DFT results

Within DFT (r2SCAN), In₄AgRh₃ (space group R3̄m, rhombohedral) is found to have a PDOS(E_F) of rhodium 4d orbitals per eV per atom of Rh of 0.46, a PDOS(E_F) of silver 4d orbitals per eV per atom of Ag of 0.054, a PDOS(E_F) of indium 5s orbitals per eV per atom of In of 0.034 and a PDOS(E_F) of indium 5p orbitals per eV per atom of In of 0.19.
C12H10Cl2N2O2 (space group P-1) was studied in r²SCAN+rVV10, where its average Bader volume of C equals 9.4 Å3, its average Bader volume of H equals 6.2 Å3, its average Bader volume of O equals 15.7 Å3, its average Bader volume of N equals 12.6 Å3 and its average Bader volume of Cl equals 30.3 Å3.